Calculated properties

- monoclinic silver antimony sulfide in C2, #5: r2SCAN+rVV10 net magnetic moment per formula unit 0.00 μB
- Mg30NiAlO32 in P4/mmm: r2SCAN+U net magnetic moment per formula unit 1.00 μB
- anti-bixbyite magnesium phosphide: DFT (r2SCAN) net magnetic moment per formula unit 0.00 μB
- rhombohedral Co2Fe3Ir3 in R-3m, #166: DFT (r2SCAN) net magnetic moment per formula unit 16.59 μB